First-principles data

- CuAl2Se4 [I-42m]: DFT-r2SCAN energy above hull 40 meV/atom, cohesive energy 3.78 eV/atom, states at Fermi level 0.59 per eV per atom, unenhanced Sommerfeld coefficient 9.80 mJ/(mol K²), density 4.40 g/cm³
- GeSiN2O [Cc]: DFT-r2SCAN lowest optical phonon at the zone centre (negative if imaginary) 172.1 cm⁻¹, mean linear thermal expansion coefficient at 300 K 2.508 10⁻⁶/K, mean Grüneisen parameter at 300 K 0.392, heat capacity at constant pressure at 300 K 75.60 J/(mol K), entropy at 298.15 K 64.05 J/(mol K)
- Sc2TiN2 [Immm]: r2SCAN, harmonic ratio of the lowest phonon gap's upper edge to its lower (1 if there is no gap) by r2SCAN 1.22, zero-point energy by r2SCAN 63.6 meV per atom, vibrational entropy at 298 K by r2SCAN 87.0 J/(mol K)
- a-Ni–Pt–P (44 at.% Ni, 31 at.% Pt and 25 at.% P): DFT-r2SCAN (remark: a learned potential made the glass) states at Fermi level 0.52 per eV per atom, bare Sommerfeld coefficient 1.4 ×10⁻⁴ k_B/K per atom
- Rh$_{2}$Ni$_{3}$ (0001) surface [R$\bar{3}$m, No. 166], film 10.3 angstroms in thickness: PBEsol+DMFT electronic heat capacity coefficient γ 48.065 mJ/(mol K²)
- Hf$_{2}$Mn$_{3}$Ga [P6$_{3}$/mmc, No. 194]: PBEsol+DMFT electronic heat capacity coefficient γ 18.558 mJ/(mol K²)
- La$_{2}$FeGa$_{2}$Ge$_{4}$ [I4/mmm, No. 139]: DFT-r2SCAN energy above hull 111 meV/atom, cohesive energy 4.22 eV/atom, states at Fermi level 0.45 per eV per atom, unenhanced Sommerfeld coefficient 9.45 mJ/(mol K²), density 6.99 g/cm³
- KGa(SO$_{4}$)$_{2}$ [C2/m, No. 12]: DFT-r2SCAN vibrational entropy (50 K) 20 J/(mol K), vibrational entropy (100 K) 65 J/(mol K), vibrational entropy (200 K) 150 J/(mol K), vibrational entropy (298 K) 220 J/(mol K), vibrational entropy (600 K) 379 J/(mol K), vibrational entropy (1000 K) 517 J/(mol K)
- B19 TiAu: PBEsol+DMFT electronic heat capacity coefficient γ 14.822 mJ/(mol K²)
- ReRu2GaGe4 [P-4n2]: r2SCAN, harmonic, at constant volume harmonic heat capacity at 298 K by r2SCAN 185.6 J/(mol K)
- Sc2HfN3 [P-3m1]: DFT-r2SCAN energy above hull 13 meV/atom, cohesive energy 6.95 eV/atom, states at Fermi level 0.17 per eV per atom, unenhanced Sommerfeld coefficient 2.46 mJ/(mol K²), density 7.52 g/cm³, formation energy with spin-orbit coupling -2.149 eV/atom
- LaAu$_{4}$Sn$_{12}$ [Im$\bar{3}$, No. 204]: DFT-r2SCAN energy above hull 22 meV/atom, cohesive energy 3.55 eV/atom, states at Fermi level 0.31 per eV per atom, unenhanced Sommerfeld coefficient 12.4 mJ/(mol K²), density 8.81 g/cm³, formation energy with spin-orbit coupling -0.224 eV/atom